DFT results

formula  space group  theory  result
Cu3Te2  P4mm  GGA-PBEsol  unit cell volume (Z = 1) 94.17 Å³; volume per atom 18.83 Å³
copper  Fm-3m  GGA-PBEsol  unit cell volume 45.43 Å³; number of atoms in the cell 4
BiNbO4  C2/c  GGA-PBEsol  unit cell volume 312.0 Å³; number of atoms in the cell 24
Li4SrBi2  C2/m  r²SCAN  unit cell volume 342.8 Å³; number of formula units Z 2; volume per atom 24.49 Å³
SrMg7Ni16O32  I-42m  r2SCAN+U  unit cell volume 1147 Å³; number of formula units Z 2
Sc3In3SnSe8  R-3m  BEEF-vdW  unit cell volume (hexagonal axes, 45 atoms) 1273 Å³
Rb2ClBr  P4/mmm  GGA-PBE  unit cell volume 162.0 Å³; number of formula units Z 1
MgCu2GeTe4  I-4  GGA-PBE  unit cell volume 469.2 Å³; number of formula units Z 2; volume per atom 29.32 Å³
ScFeAl  Amm2  r²SCAN  unit cell volume (Z = 8) 389.0 Å³; volume per atom 16.21 Å³
TaNb2VC4  P3m1  HSE  unit cell volume 97.06 Å³; number of formula units Z 1
CuHg2InSe4  Cm  r²SCAN  unit cell volume (Z = 2) 430.7 Å³
PtHg2  P4/mmm  r2SCAN+rVV10  unit cell volume 65.76 Å³; number of atoms in the cell 3
Ti3B2  P4/mbm  r²SCAN  unit cell volume (Z = 2) 118.3 Å³
lutetium tantalate  P-42_1m  MACE-MPA-0+D3(BJ) (machine-learned potential)  unit cell volume (12 atoms) 152.9 Å³
thallous fluoride  Fm-3m  PET-OMAD-S (machine-learned potential)  unit cell volume (Z = 4) 168.2 Å³
CaAl2ThO6  Imm2  HSE  unit cell volume (Z = 2) 207.8 Å³
NbIr  P4/mmm  r²SCAN  unit cell volume 31.73 Å³; number of atoms in the cell 2; volume per atom 15.86 Å³
tin carbide  P6_3mc  GGA-PBEsol  unit cell volume 126.8 Å³; number of atoms in the cell 8
Ga6PAs5  Cm  GGA-PBE  unit cell volume 557.1 Å³; number of formula units Z 2
Ra2BiScO6  Fm-3m  r²SCAN  unit cell volume 609.6 Å³; number of atoms in the cell 40; volume per atom 15.24 Å³
ordered Hg0.2Mg0.8Te  I-4  SevenNet-0 (machine-learned potential)  unit cell volume (20 atoms) 700.2 Å³; volume per atom 35.01 Å³
HfTaC2  P-6m2  r²SCAN  unit cell volume (Z = 1) 55.12 Å³
Al2Ge3N4  Cmc2_1  r²SCAN  unit cell volume 476.3 Å³; number of atoms in the cell 36
TaCr2S6  C2/m  rVV10  unit cell volume (Z = 2) 339.8 Å³; volume per atom 18.88 Å³
TaPO5  C2/m  GGA-PBEsol  unit cell volume 359.7 Å³; number of formula units Z 4; volume per atom 12.85 Å³
barium disilicate  C2/c  r²SCAN  unit cell volume 1465 Å³; number of formula units Z 12
GaBP2  Pmc2_1  MS1  unit cell volume (8 atoms) 124.4 Å³; volume per atom 15.54 Å³
Sr3Ca  P6_3/mmc  r²SCAN  unit cell volume 426.1 Å³; number of formula units Z 2; volume per atom 53.26 Å³
SrCuBi  P-6m2  HSE  unit cell volume (3 atoms) 85.29 Å³
SrCa2Te3  P-3m1  r²SCAN  unit cell volume 205.7 Å³; number of atoms in the cell 6
Pd6Pt  C2/m  MS1  unit cell volume 204.6 Å³; number of atoms in the cell 14
Ti2Ta5Nb  I4/mmm  r²SCAN  unit cell volume 284.1 Å³; number of formula units Z 2